Computed values

[PBE0] spinel Cr2S4Zn (remark: the highest of several): zone-center LO phonon frequency = 408 cm⁻¹
[PBE+D3] NaCl-type TeYb (remark: the same as its TO mode, since it is a metal in this method): zone-center LO phonon frequency = 126 cm⁻¹; vs lab value: zone-centre LO phonon = 145 cm⁻¹ (IR)